Simulation summary

- Bi2S2Se (R3m): r2SCAN+D3(BJ) conventional cell volume (hexagonal axes, Z = 3) 404.9 Å³
- cubic Au2ScLi (Fm-3m): r2SCAN conventional cell volume 278.4 Å³, number of atoms in the cell 16, volume per atom 17.40 Å³